| crystal | symmetry | case | method | remark | result | expt. |
|---|---|---|---|---|---|---|
| tetragonal Sn₂Ru₂LaCa | P4mm | +4.5% biaxial strain in the (001) plane | r2SCAN+SOC | - | mean density of states in a window of roughly ±0.2 eV centred on EF 0.551 states/eV per atom; energy difference ΔE with respect to the unstrained lattice 52.94 meV per atom; mean in-plane normal stress in the tension-positive convention 7.268 GPa | - |
| tetragonal BeCN₂ | I4̄2d | - | HSE06 | - | ε∞ 3.47; refr. index 1.86; birefringence Δn 0.492; sub-bandgap reflectance 0.091; electronic part of the polarisability (αel) 4.06 Å³ per formula unit | - |
| monoclinic Ta₂AuSe₆ | C2/m | - | r2SCAN+rVV10 | metallic, and in good metals electrons carry most of the heat | bulk/shear modulus ratio 1.98; longitudinal speed of sound 2.83 km s⁻¹; transverse acoustic velocity 1.56 km s⁻¹; Debye-averaged speed of sound 1.74 km s⁻¹; Debye characteristic temperature 182 K; κL,min 0.41 W/mK | - |
| cubic Zn₁₂Mn | Im3̄ | on the lattice of MnAl12 | HSE06 | - | mean density of states in a window of roughly ±0.4 eV centred on EF 0.300 states/eV per atom; DOS spin polarization near EF -4.71 %; max. atomic spin moment ms 4.156 μB | - |
| hexagonal ZnCuRh₂Sr₄ | P6̄m2 | (0001) face, Sr termination above RhCu and, on the other side, Sr termination above RhZn | r2SCAN+rVV10 | - | average surface formation energy 0.33 J/m^2; cleavage energy 41.2 meV Å⁻²; mean direction-averaged surface stress (tensile positive) -0.4 N/m | - |
| orthorhombic NpAgTlSe₃ | Cmcm | - | r2SCAN+rVV10 shifted to the HSE06 gap | - | computed energy difference ΔE (absorption onset minus band gap) 0.21 eV; threshold energy for direct absorption of 10 per micrometer 1.93 eV; direct optical absorption coefficient α at λ = 589 nm 12 per μm; maximum theoretical PV efficiency for a 0.5-micrometer-thick absorber (direct absorption only) 24.3 % | - |
| interface of ZnTe with CdS₁₋ₓTeₓ (x = 0.375), strained to ZnTe (001) | - | - | HSE06+SOC | - | conduction band step from the first layer to the second layer -1.172 eV; valence band step from the second layer to the first layer 0.467 eV; computed band gap of the first layer 1.989 eV; computed band gap of the second layer 1.284 eV | - |
| tetragonal Ni₂RuCo₃Sc₆ | I4mm | - | PBEsol | - | incompressibility 129 GPa | - |
| tetragonal TiBaNa₂Se₄ | I4̄2m | - | r2SCAN+rVV10 | - | nearest-neighbour Ti–Se distance 2.39 Å; nearest-neighbour Na–Se distance 2.81 Å; nearest-neighbour Ba–Se distance 3.42 Å | - |
| orthoferrite FeEuO₃ | Pnma | - | r2SCAN+U | - | modulus of elasticity in shear 83.2 GPa; Young modulus 217 GPa; Poisson's ratio (μ) 0.30; mass density 7.31 g cm⁻³; bulk modulus under hydrostatic loading 183 GPa; elastic anisotropy index Aᵁ 0.16 | density 7.34 g/cm³ (orthorhombic) |
| triclinic RhCrLi₄O₆ | P1 | - | r2SCAN+U | - | energy above the convex hull 22 meV per atom; mass density 4.44 g cm⁻³ | - |
| orthorhombic Ga₄CaSrO₈ | Imm2 | - | r2SCAN | - | one-dimensional rms displacement of Sr atoms at 298 K 0.113 Å; one-dimensional rms displacement of Ca atoms at 298 K 0.090 Å; one-dimensional rms displacement of Ga atoms at 298 K 0.079 Å; one-dimensional rms displacement of O atoms at 298 K 0.110 Å | - |
| largely disordered AlSr/amorphous Al₂O₃ stack, with 7 O/nm² at the interface | - | - | r2SCAN with HSE06 band edges | a learned potential made the glass; doubtful | p-type barrier height 5.251 eV | - |
| CsCl-type TlLa | - | point defect Vac_La×, 32-atom cell, La-rich | HSE06 | doubtful: it includes the strain energy of another functional's geometry | E_f 1.75 eV | - |
| orthorhombic Ni₄Hf₃Si₄ | Immm | - | r2SCAN | - | mean atomic volume 13.8 Å³ per atom | - |
| orthorhombic Zn₃RuCa | Cmcm | - | r2SCAN | - | hyperbolic spectral bandwidth Δ(ħω) 0.00 eV; ⟨ε2^inter⟩ (800–2500 nm) 39 | - |